First-principles data

Co₄PtSc₅ in P4/mmm by r2SCAN+rVV10 => magnetic moment 1.29 μB per formula unit
L12 Fe₃Ni in Pm3̄m by PBEsol => magnetic moment 6.19 μB/formula unit
LiNp₃O₁₂Rb₄ in I4/mmm by r2SCAN+U => net moment 0.00 μB/formula unit
AcNi₂ in Fd3̄m by r²SCAN => magnetic moment 0.00 μB/formula unit
HfZrV2O8 in C222 by PBEsol (remark: another spin order may be lower) => net magnetic moment 1.99 μB per formula unit
Al₂IrKO₆ in P312 by r2SCAN+rVV10 (remark: the magnetic order is undecided) => total magnetization 2.0 μB per formula unit
Ca₂MnNbO₆ in P2₁/c by r2SCAN+U => total magnetization 0.00 μB per formula unit
FeLaNaO₆Ta in F4̄3m by PBE (remark: another spin order may be lower) => total magnetization per formula unit 1.0 Bohr magnetons
CdN₂Si in Pna2₁ by HSE06 => total spin moment 0.00 μB per formula unit
Th2Ni3 in Cmcm by r²SCAN => magnetic moment 0.00 μB per formula unit
Cr₃O₆V in R3 by PBE+U => total magnetic moment 1.0 μB per formula unit
MnAsSe2S2 in P-1 by r2SCAN+rVV10 (remark: another spin order may be lower) => total spin moment per formula unit 2.36 μB